Task: estimate the r2SCAN result for CrMn3Na3Se8 in R-3m, rhombohedral.
Answer: field gradient Vzz (Na) -0.49 ×10²¹ V/m², field gradient's asymmetry (Na) 0.10, quadrupole coupling size (Na) 1.22 MHz, highest NQR line (Na) 0.612 MHz, field gradient Vzz (Mn) 0.52 ×10²¹ V/m² and field gradient's asymmetry (Mn) 0.25

Task: estimate the r2SCAN result for AuHfZnZr in Amm2, orthorhombic.
Answer: field gradient Vzz (Hf) -9.99 ×10²¹ V/m², quadrupole coupling size (Hf) 814 MHz, highest NQR line (Hf) 172 MHz, field gradient Vzz (Zr) -5.98 ×10²¹ V/m² and field gradient's asymmetry (Zr) 0.41

Task: estimate the r2SCAN+U result for Ag2CuMnO4 in P2/m, monoclinic.
Answer: field gradient Vzz (Cu) 26.7 ×10²¹ V/m², field gradient's asymmetry (Cu) 0.05, quadrupole coupling size (Cu) 142 MHz, highest NQR line (Cu) 71.1 MHz, field gradient Vzz (Mn) -8.48 ×10²¹ V/m² and field gradient's asymmetry (Mn) 0.43

Task: estimate the r2SCAN result for CaMnOS in Cmc21.
Answer: field gradient Vzz (Ca) -3.19 ×10²¹ V/m², field gradient's asymmetry (Ca) 0.70, quadrupole coupling size (Ca) 3.15 MHz, highest NQR line (Ca) 0.640 MHz, field gradient Vzz (Mn) -6.98 ×10²¹ V/m² and field gradient's asymmetry (Mn) 0.51

Q: What does r2SCAN give for CuInS2 in Pna21, orthorhombic?
A: The field gradient Vzz (Cu) is 0.75 ×10²¹ V/m², the field gradient's asymmetry (Cu) is 0.30, the quadrupole coupling size (Cu) is 3.97 MHz, the highest NQR line (Cu) is 2.01 MHz, the field gradient Vzz (In) is -0.71 ×10²¹ V/m² and the field gradient's asymmetry (In) is 0.63.

Task: estimate the r2SCAN result for HfMnTa in Imma, orthorhombic.
Answer: field gradient Vzz (Hf) 8.35 ×10²¹ V/m², field gradient's asymmetry (Hf) 0.49, quadrupole coupling size (Hf) 681 MHz, highest NQR line (Hf) 142 MHz, field gradient Vzz (Ta) 7.19 ×10²¹ V/m² and field gradient's asymmetry (Ta) 0.92

Task: estimate the r2SCAN+rVV10 result for AuHgS2Tl in P2/c, monoclinic.
Answer: field gradient Vzz (Tl) 6.07 ×10²¹ V/m², field gradient Vzz (S) -4.62 ×10²¹ V/m², field gradient's asymmetry (S) 0.75, quadrupole coupling size (S) 7.75 MHz and highest NQR line (S) 4.22 MHz

Task: estimate the r2SCAN+rVV10 result for ZnC2O4·4H2O in P3121, trigonal.
Answer: field gradient Vzz (Zn) 1.44 ×10²¹ V/m², field gradient's asymmetry (Zn) 0.49, quadrupole coupling size (Zn) 4.24 MHz and highest NQR line (Zn) 1.22 MHz

Q: What does r2SCAN+rVV10 give for AgGeSeTe in P4mm, tetragonal?
A: The field gradient Vzz (Te) is -35.8 ×10²¹ V/m², the field gradient's asymmetry (Te) is 0.00, the field gradient Vzz (Se) is 17.5 ×10²¹ V/m² and the field gradient's asymmetry (Se) is 0.00.

Q: What does r2SCAN give for AmK3O6Sr2 in C2/m, monoclinic?
A: The field gradient Vzz (Sr) is 8.49 ×10²¹ V/m², the field gradient's asymmetry (Sr) is 0.02, the quadrupole coupling size (Sr) is 62.6 MHz and the highest NQR line (Sr) is 10.4 MHz.

Task: estimate the r2SCAN result for Al6Ga2Pt in Immm, orthorhombic.
Answer: field gradient Vzz (Ga) 2.05 ×10²¹ V/m², field gradient's asymmetry (Ga) 0.23, quadrupole coupling size (Ga) 8.48 MHz and highest NQR line (Ga) 4.27 MHz

Q: What does r2SCAN give for Li5O6Ru in C2/m, monoclinic?
A: The field gradient Vzz (Ru) is -2.14 ×10²¹ V/m², the field gradient's asymmetry (Ru) is 0.54, the quadrupole coupling size (Ru) is 23.8 MHz and the highest NQR line (Ru) is 6.78 MHz.

Q: What does r2SCAN give for La5O12Re2 in C2/m, monoclinic?
A: The field gradient Vzz (Re) is 27.8 ×10²¹ V/m², the field gradient's asymmetry (Re) is 0.55, the quadrupole coupling size (Re) is 1303 MHz and the highest NQR line (Re) is 371 MHz.

Q: What does r2SCAN give for NASICON-type Na4O12Si3Zr2?
A: The field gradient Vzz (Zr) is 3.98 ×10²¹ V/m², the field gradient's asymmetry (Zr) is 0.00, the quadrupole coupling size (Zr) is 16.9 MHz, the highest NQR line (Zr) is 5.08 MHz, the field gradient Vzz (Si) is 0.88 ×10²¹ V/m² and the field gradient's asymmetry (Si) is 0.53.

Task: estimate the r2SCAN result for Ge4InRh2Y4 in C2/m, monoclinic.
Answer: field gradient Vzz (Rh) 4.29 ×10²¹ V/m², field gradient's asymmetry (Rh) 0.41, field gradient Vzz (In) -6.75 ×10²¹ V/m², field gradient's asymmetry (In) 0.48, quadrupole coupling size (In) 126 MHz and highest NQR line (In) 20.6 MHz

Task: estimate the r2SCAN result for As3Ni4Sr2Zn in P-4m2, tetragonal.
Answer: field gradient Vzz (Sr) 0.80 ×10²¹ V/m², field gradient's asymmetry (Sr) 0.21, quadrupole coupling size (Sr) 5.92 MHz, highest NQR line (Sr) 0.983 MHz, field gradient Vzz (Zn) 2.22 ×10²¹ V/m² and field gradient's asymmetry (Zn) 0.00